First-principles data

Ag4Ta2AsPO12 (P1)
functional: DFT (PBEsol)
volume of the conventional unit cell (20 atoms): 279.4 Å³

ZrRhAl5 (P4/mmm)
functional: MS2
unit-cell volume: 118.0 Å³
number of atoms in the cell: 7
volume per atom: 16.86 Å³

cubic NiAl2 (Fm-3m, #225)
functional: EAM (force field)
volume of the conventional unit cell (Z = 4): 203.5 Å³
volume per atom: 16.96 Å³

monoclinic FeSO4·4H2O (P21/c, #14)
functional: r²SCAN+U+rVV10
unit cell volume: 619.9 Å³
number of atoms in the cell: 72

rhombohedral Ge4Si3C3 (R3m, #160)
functional: rev-vdW-DF2
conventional cell volume (hexagonal axes): 494.4 Å³
number of atoms in the cell: 30
volume per atom: 16.48 Å³

rhombohedral GaAlP2 (R3m, #160)
functional: r²SCANh
volume of the unit cell (hexagonal axes): 488.2 Å³
number of formula units Z: 6

CaCu5-type LaCu5 (P6/mmm, #191)
functional: r²SCAN+rVV10
unit cell volume: 91.92 Å³
number of formula units Z: 1

triclinic AsPO4 (P1, #1)
functional: HSE06 hybrid DFT
volume of the conventional unit cell (Z = 1): 82.68 Å³
volume per atom: 13.78 Å³

orthorhombic Hg2PbP2 (Cmcm, #63)
functional: DFT (PBE)
conventional cell volume (20 atoms): 474.8 Å³

HfScNbB6 (P-6m2)
functional: BLYP
cell volume V: 89.81 Å³
number of atoms in the cell: 9

galena (PbS)
functional: PET-OMat-S (machine-learned potential)
unit cell volume (8 atoms): 216.3 Å³

AgAuSn4 (P2/m)
functional: r2SCAN meta-GGA
conventional cell volume (Z = 1): 152.3 Å³
volume per atom: 25.38 Å³

vacancy-ordered double perovskite Rb2SeBr6
functional: HSE06 hybrid DFT
unit cell volume: 1240 Å³
number of formula units Z: 4

triclinic Mg3Fe4Mo6O24 (P-1, #2)
functional: r²SCAN+U
conventional cell volume: 484.0 Å³
number of atoms in the cell: 37

tetragonal Ti2CoGa (P4/mmm, #123)
functional: r2SCAN meta-GGA
unit-cell volume: 56.61 Å³
number of formula units Z: 1

rhombohedral Pd5Si (R32, #155)
functional: DFT (PBEsol)
volume of the conventional unit cell (hexagonal axes, 18 atoms): 254.2 Å³